1. F4KOOs [C2/m, No. 12], recoil-free γ-ray resonance absorption by osmium-189: r2SCAN meta-GGA δ(Os) relative to the ¹⁸⁹Ir source 0.22 mm/s
2. Br6CuOs [C2/m, No. 12], recoil-free γ-ray resonance absorption by osmium-189: r2SCAN+rVV10 δ(Os) relative to the ¹⁸⁹Ir source 1.06 mm/s
3. AgBa2O6Os [I4/m, No. 87], recoil-free γ-ray resonance absorption by osmium-189: r2SCAN meta-GGA δ(Os) relative to the ¹⁸⁹Ir source -1.75 mm/s
4. NaBa3Os2O9 [P63/mmc], 189Os Mössbauer spectrum: r2SCAN meta-GGA δ(Os) relative to the ¹⁸⁹Ir source -0.85 mm/s